We ran DFT (r2SCAN) on Mg3Ir in #194 and found that its crystal density is 5.98 g/cc, its decomposition energy (negative if stable) is 16 meV/atom, its E_coh is 3.40 eV per atom and its density of states at the Fermi level is 0.35 per eV per atom.
We ran DFT (r2SCAN) on Na2ZrBr6 in #14 and found that its crystal density is 3.79 g/cc, its decomposition energy (negative if stable) is -11 meV/atom and its E_coh is 3.47 eV per atom.
When Mg2Cd in Fm-3m is calculated with DFT (PBEsol), the crystal density is 3.609 g/cc, the mean NN distance is 2.887 Å, the length of lattice vector a is 6.667 Å and the mean distance d_avg of the 8 nearest atoms from the Cd site is 2.887 Å.
When Na3LiLaBr5 in #160 is calculated with HSEsol, the crystal density is 4.11 g/cc.